First-principles data

At the HSE06 + SOC level, α-tin(II) selenide shows a undoped carriers of each sign (600 K) of 2.2e+15 per cm³ and a undoped carriers of each sign (900 K) of 1.3e+17 per cm³.

At the r²SCAN + SOC level, Re4Si7 (Cm, No. 8) (remark: The undoped crystal's own electrons and holes change the coefficient by 10 μV/K or more up to 10¹⁹ per cm³ at 300 K, up to 10²⁰ at 600 K and up to 10²⁰ at 900 K, and the second set's often at heavier doping and lower temperature too. Those values, of which some even have their sign reversed, hang on the overlap, and on giving electrons and holes the same relaxation time. HSE06 gives these bands a gap of 0.25 eV) shows a undoped carriers of each sign (300 K) of 2e+19 per cm³, a undoped carriers of each sign (600 K) of 5.5e+19 per cm³ and a undoped carriers of each sign (900 K) of 1.1e+20 per cm³.

At the r²SCAN + SOC level, Rb2Hg2PdBr8 (C2/m, No. 12) (remark: The undoped crystal's own electrons and holes change the coefficient by 10 μV/K or more up to 10¹⁸ per cm³ at 900 K, and the second set's often at heavier doping and lower temperature too. Those values hang on the gap, and on giving electrons and holes the same relaxation time. r2SCAN usually makes a gap too narrow; The holes are so heavy that they may hop rather than move in bands, which the calculation assumes) shows a undoped carriers of each sign (900 K) of 5.9e+16 per cm³.

According to HSE06 + SOC, Ba3CaBi2O9 (P-3m1) has a undoped carriers of each sign (900 K) of 3e+16 per cm³.

According to r²SCAN + SOC, BiOSe (I4/mmm, No. 139) (remark: The undoped crystal's own electrons and holes change the coefficient by 10 μV/K or more up to 10¹⁹ per cm³ at 600 K and up to 10²⁰ at 900 K, and the second set's often at heavier doping and lower temperature too. Those values, of which some even have their sign reversed, hang on the gap, and on giving electrons and holes the same relaxation time. r2SCAN usually makes a gap too narrow. HSE06 gives these bands a gap of 0.86 eV) has a undoped carriers of each sign (300 K) of 3.1e+15 per cm³, a undoped carriers of each sign (600 K) of 1.2e+18 per cm³ and a undoped carriers of each sign (900 K) of 1.2e+19 per cm³.

At the HSE06 + SOC level, YMgAl (P-62m, No. 189) shows a undoped carriers of each sign (300 K) of 4.1e+20 per cm³, a undoped carriers of each sign (600 K) of 4.5e+20 per cm³ and a undoped carriers of each sign (900 K) of 5.3e+20 per cm³.

At the HSE06 + SOC level, BaAgSb (P63/mmc) shows a undoped carriers of each sign (300 K) of 8.6e+15 per cm³, a undoped carriers of each sign (600 K) of 6.8e+17 per cm³ and a undoped carriers of each sign (900 K) of 4.2e+18 per cm³.